{"compound": "Hf4BN3", "space_group": "Pm-3m", "method": "vdW-DF3-opt1", "N(E) within ~0.2 eV of E_F [states/eV per atom]": 0.281, "Voigt–Reuss–Hill shear modulus [GPa]": 177.0, "Hill Young's modulus E_H [GPa]": 432.1, "elastic stiffness coefficient c11 [GPa]": 559.7, "elastic stiffness coefficient c12 [GPa]": 107.0, "elastic stiffness coefficient c44 [GPa]": 150.0}
{"compound": "RbNiSe2", "space_group": "I-4m2", "method": "PET-OMat-S (machine-learned potential)", "volume per atom [Å³ per atom]": 26}
{"compound": "InTeBr", "space_group": "P21/c", "method": "r2SCAN+rVV10", "D_calc [g/cc]": 5.14, "energy above the lowest-energy combination of other phases [meV/atom]": -6, "E_coh per atom [eV per atom]": 2.90}
{"compound": "CsRb2Cu3As2", "space_group": "R-3m", "method": "r2SCAN+rVV10", "B/G": 2.12, "v_l [km/s]": 2.98, "shear sound velocity [km/s]": 1.60, "v_m [km/s]": 1.79, "Debye temperature (Θ_D) [K]": 178, "minimum lattice thermal conductivity κ_min [W/m·K]": 0.38}